When Al2 Co1 Lu1 (space group Cmcm) is calculated with r2SCAN, the cell volume is 266.8 Å³ and the number of formula units Z is 4.